Simulation summary

r2SCAN meta-GGA run on Cu₆MgO₈ in Fm3̄m finished: cell volume = 729.0 Å³, number of formula units Z = 4, volume per atom = 12.15 Å³
r2SCAN meta-GGA run on Pt5In3 in Cmmm finished: unit cell volume = 270.2 Å³, number of formula units Z = 2
r2SCAN meta-GGA run on Nb₁₂ZnGa₃ in Pmmm finished: unit cell volume (Z = 1) = 274.4 Å³
r2SCAN+rVV10 run on Bi₂Sn₃Se₆ in C2/m finished: conventional cell volume = 634.7 Å³, number of atoms in the cell = 22, volume per atom = 28.85 Å³